DFT results

At the HSE level, Pt₁₀NiPd [P2/m] (remark: doubtful: it includes the strain energy of another functional's geometry) shows an energy relative to the ordered Cm structure of -15.90 meV per atom.